Simulation summary

1. ordered Sc0.75Al0.25N (space group P2/m): PET-OMAD-S (machine-learned potential) relative energy E_rel (reference: P21/m ordering) 24.24 meV atom⁻¹